DFT results

Lu5Fe2B2C5 in Cmmm | DFT-PBE | volume of the unit cell 373.2 Å³ | number of atoms in the cell 28